First-principles data

Task: estimate the r2SCAN meta-GGA result for cubic LiZn13 [Fm-3c, #226] (remark: metallic, and in good metals electrons carry most of the heat).
Answer: bulk-to-shear modulus ratio 1.53, speed of longitudinal sound waves 4.80 km s⁻¹, shear sound velocity 2.84 km s⁻¹, average acoustic velocity 3.15 km s⁻¹, Debye temp. 375 K and minimum lattice thermal conductivity 0.94 W/(m·K)

Task: estimate the r2SCAN meta-GGA result for gamma-CaSO4 [P6422, #181].
Answer: bulk-to-shear modulus ratio 1.77, speed of longitudinal sound waves 6.74 km s⁻¹, shear sound velocity 3.83 km s⁻¹, average acoustic velocity 4.25 km s⁻¹, Debye temp. 517 K and minimum lattice thermal conductivity 1.3 W/(m·K)
As measured, CaSO4 (anhydrite, Cmcm) has a longitudinal speed of sound of 5640 m/s and a transverse speed of sound of 3.47 km/s (polycrystal, pore-free evaporite rock, mean value).

Q: What does r2SCAN+U give for triclinic CrO(PO4) [P-1, #2]?
A: The bulk-to-shear modulus ratio is 1.42, the speed of longitudinal sound waves is 5.52 km s⁻¹, the shear sound velocity is 3.33 km s⁻¹, the average acoustic velocity is 3.68 km s⁻¹, the Debye temp. is 481 K and the minimum lattice thermal conductivity is 1.3 W/(m·K).

Q: What does r2SCAN meta-GGA give for Y2MgZr [P4/mmm] (remark: metallic, and in good metals electrons carry most of the heat)?
A: The bulk-to-shear modulus ratio is 1.68, the speed of longitudinal sound waves is 4.40 km s⁻¹, the shear sound velocity is 2.54 km s⁻¹, the average acoustic velocity is 2.82 km s⁻¹, the Debye temp. is 276 K and the minimum lattice thermal conductivity is 0.57 W/(m·K).

Q: What does r2SCAN meta-GGA give for tetragonal Ti2Fe2Rh2InGa [P-4m2, #115] (remark: metallic, and in good metals electrons carry most of the heat)?
A: The bulk-to-shear modulus ratio is 2.46, the speed of longitudinal sound waves is 5.35 km s⁻¹, the shear sound velocity is 2.75 km s⁻¹, the average acoustic velocity is 3.08 km s⁻¹, the Debye temp. is 376 K and the minimum lattice thermal conductivity is 1.0 W/(m·K).

Task: estimate the r2SCAN meta-GGA result for Ni6ZnAl [P4/mmm] (remark: metallic, and in good metals electrons carry most of the heat).
Answer: bulk-to-shear modulus ratio 2.22, speed of longitudinal sound waves 6.15 km s⁻¹, shear sound velocity 3.26 km s⁻¹, average acoustic velocity 3.65 km s⁻¹, Debye temp. 488 K and minimum lattice thermal conductivity 1.4 W/(m·K)

Q: What does r2SCAN+rVV10 give for hexagonal W3MoSe8 [P-6m2, #187]?
A: The bulk-to-shear modulus ratio is 1.39, the speed of longitudinal sound waves is 3.44 km s⁻¹, the shear sound velocity is 2.08 km s⁻¹, the average acoustic velocity is 2.30 km s⁻¹, the Debye temp. is 250 K and the minimum lattice thermal conductivity is 0.56 W/(m·K).

Task: estimate the r2SCAN meta-GGA result for tetragonal Ba4ZnTiTa2O12 [P4/mmm, #123].
Answer: bulk-to-shear modulus ratio 1.78, speed of longitudinal sound waves 6.15 km s⁻¹, shear sound velocity 3.49 km s⁻¹, average acoustic velocity 3.88 km s⁻¹, Debye temp. 485 K and minimum lattice thermal conductivity 1.3 W/(m·K)

Task: estimate the r2SCAN meta-GGA result for tetragonal Ag4Cu3F10 [I4/mmm, #139].
Answer: bulk-to-shear modulus ratio 6.49, speed of longitudinal sound waves 4.16 km s⁻¹, shear sound velocity 1.49 km s⁻¹, average acoustic velocity 1.69 km s⁻¹, Debye temp. 215 K and minimum lattice thermal conductivity 0.73 W/(m·K)

Q: What does r2SCAN+rVV10 give for monoclinic La6Bi3SbSe2 [C2/m, #12] (remark: metallic, and in good metals electrons carry most of the heat)?
A: The bulk-to-shear modulus ratio is 1.79, the speed of longitudinal sound waves is 3.80 km s⁻¹, the shear sound velocity is 2.15 km s⁻¹, the average acoustic velocity is 2.39 km s⁻¹, the Debye temp. is 221 K and the minimum lattice thermal conductivity is 0.44 W/(m·K).

Task: estimate the r2SCAN meta-GGA result for monoclinic Sr3Zn2In4 [C2/m, #12] (remark: metallic, and in good metals electrons carry most of the heat).
Answer: bulk-to-shear modulus ratio 1.45, speed of longitudinal sound waves 3.69 km s⁻¹, shear sound velocity 2.21 km s⁻¹, average acoustic velocity 2.45 km s⁻¹, Debye temp. 238 K and minimum lattice thermal conductivity 0.48 W/(m·K)

Q: What does r2SCAN meta-GGA give for cubic Y4Fe7Ge6 [Im-3m, #229] (remark: metallic, and in good metals electrons carry most of the heat)?
A: The bulk-to-shear modulus ratio is 1.44, the speed of longitudinal sound waves is 5.17 km s⁻¹, the shear sound velocity is 3.11 km s⁻¹, the average acoustic velocity is 3.44 km s⁻¹, the Debye temp. is 398 K and the minimum lattice thermal conductivity is 0.96 W/(m·K).